DFT results

AsSe2 (C2/m); vdW-DF2; hole eff. mass (directional harmonic avg.) 0.391 m_0
Ru2P2SeS (#7), superlattice with a 2 + 2 repeat; r2SCAN meta-GGA; hole eff. mass (directional harmonic avg.) 0.644 m_0
Rb2Sb2SSe3 (P1); DFT (PBEsol); hole eff. mass (directional harmonic avg.) 2.218 m_0; Voigt–Reuss–Hill shear modulus 6.33 GPa; VRH Young's modulus 16.50 GPa; ν (Hill average) 0.303; polycrystalline P-wave velocity 2.341 km/s
C4H5BrN2O (P-1), at 3 GPa; r2SCAN+D3(BJ); hole eff. mass (directional harmonic avg.) 2.442 m_0